Computed values

## monoclinic InSb2S4Cl (C2/m, #12)
AM05 results
volume of the unit cell: 796.5 Å³
number of formula units Z: 4

## Al2TaNbSe8 (Immm)
HSE results
unit cell volume: 556.7 Å³
number of formula units Z: 2